LiCrBr4 (P2/c)
functional: r2SCAN+rVV10
theoretical smallest direct bandgap minus fundamental bandgap of an isolated layer: 0.04 eV
IP of the freestanding monolayer: 7.18 eV
vacuum level offset ΔE_vac between the two sides of an isolated layer: 0.00 eV
theoretical ΔE_g (free-standing 1L − bulk): 0.24 eV
areal magnetization of an isolated monolayer: 12.5 μB per nm²